When AuSrSi3 [I4mm, no. 107] is calculated with revPBE, the unit cell volume is 201.1 Å³ and the number of atoms in the cell is 10.

When MgPt2Al [P4/mmm] is calculated with PET-OMat-S (machine-learned potential), the unit cell volume (Z = 1) is 61.35 Å³.

We ran r2SCAN-L on AgLaMg4 [P4/mmm, no. 123] and found that its unit cell volume (Z = 1) is 139.4 Å³ and its volume per atom is 23.23 Å³.

When Mg3HgTe4 [P-43m] is calculated with PET-OMat-S (machine-learned potential), the unit cell volume is 281.0 Å³ and the number of atoms in the cell is 8.

When PdNi2Cr [P4/mmm, no. 123] is calculated with DFT-PBEsol, the unit cell volume (4 atoms) is 47.51 Å³.

When Ca4P2ClBr [P2/m, no. 10] is calculated with DFT-r2SCAN, the unit cell volume is 210.6 Å³, the number of formula units Z is 1 and the volume per atom is 26.33 Å³.

We ran DFT-PBEsol on chalcopyrite silver selenogallate [I-42d, no. 122] and found that its unit cell volume (Z = 4) is 388.6 Å³.

When Ni12Pt8Mn3Si6 [Fm-3m, no. 225] is calculated with DFT-PBE, the unit cell volume (116 atoms) is 1563 Å³.

When HgNa2SiTe4 [I-4, no. 82] is calculated with r2SCAN+rVV10, the unit cell volume (16 atoms) is 551.5 Å³.

We ran DFT (LDA) on alpha-elemental tin [Fd-3m, no. 227] and found that its unit cell volume (8 atoms) is 271.3 Å³.

We ran DFT-PBEsol on Cu7Ag [P2/m, no. 10] and found that its unit cell volume is 96.73 Å³ and its number of formula units Z is 1.

We ran DFT-r2SCAN on Cu4Cs2ClF11 [P2/c, no. 13] and found that its unit cell volume is 563.0 Å³ and its number of formula units Z is 2.

We ran DFT-r2SCAN on ZrPdIn2 [Cmcm] and found that its unit cell volume is 324.5 Å³, its number of atoms in the cell is 16 and its volume per atom is 20.28 Å³.

We ran WC on InPdHf4 [P2/m, no. 10] and found that its unit cell volume (6 atoms) is 121.3 Å³.

We ran DFT-r2SCAN on YOs2 [Fd-3m] and found that its unit cell volume (Z = 8) is 429.8 Å³ and its volume per atom is 17.91 Å³.

When InCuCs2Cl6 [P-3m1, no. 164] is calculated with PET-OMAD-S (machine-learned potential), the unit cell volume (10 atoms) is 276.0 Å³ and the volume per atom is 27.60 Å³.

We ran DFT-r2SCAN on Cs2NaAu3C6N6 [P63/mmc, no. 194] and found that its unit cell volume is 774.7 Å³ and its number of atoms in the cell is 36.

When hP12-tungsten diboride is calculated with DFT-r2SCAN, the unit cell volume (Z = 4) is 109.6 Å³.

We ran PET-OMat-S (machine-learned potential) on Zn8Mn4La [I4/mmm, no. 139] and found that its unit cell volume (26 atoms) is 390.3 Å³ and its volume per atom is 15.01 Å³.

When Cs2RbYCl6 [Fm-3m] is calculated with r2SCAN+rVV10, the unit cell volume (40 atoms) is 1446 Å³.

When CuAl2-type iron digermanide is calculated with DFT-r2SCAN, the unit cell volume (12 atoms) is 172.5 Å³ and the volume per atom is 14.37 Å³.

We ran DFT-HSE06 on Au5IrCr2 [I4/mmm, no. 139] and found that its unit cell volume (16 atoms) is 262.6 Å³ and its volume per atom is 16.41 Å³.

When Al2BeC2 [I-4, no. 82] is calculated with DFT-r2SCAN, the unit cell volume (20 atoms) is 209.0 Å³ and the volume per atom is 10.45 Å³.

When VMgN2 [R-3m, no. 166] is calculated with DFT-PBEsol, the unit cell volume (hexagonal axes) is 108.1 Å³, the number of formula units Z is 3 and the volume per atom is 9.008 Å³.

We ran HSEsol+SOC on Ni3Hf5 [P4/mmm, no. 123] and found that its unit cell volume is 136.3 Å³ and its number of formula units Z is 1.

We ran r2SCAN+rVV10 on ZrSiC2 [Cm, no. 8] and found that its unit cell volume (32 atoms) is 411.6 Å³ and its volume per atom is 12.86 Å³.

We ran DFT-r2SCAN on ZnPt2Si [P63/mmc, no. 194] and found that its unit cell volume (Z = 2) is 123.1 Å³.

We ran r2SCAN+rVV10 on dysprosium diselenide [P4/nmm, no. 129] and found that its unit cell volume (Z = 2) is 134.6 Å³.

We ran DFT-HSE06 on Ga2CdAu [Cmcm, no. 63] and found that its unit cell volume (16 atoms) is 306.9 Å³.

We ran r2SCAN+U on CrPtCoO6 [C2/c, no. 15] and found that its unit cell volume (Z = 4) is 364.0 Å³.

We ran rVV10 on InSb5Te9 [P3m1, no. 156] and found that its unit cell volume is 508.0 Å³ and its number of atoms in the cell is 15.

We ran DFT-PBEsol on AuTa [P4/nmm, no. 129] and found that its unit cell volume is 68.87 Å³ and its number of formula units Z is 2.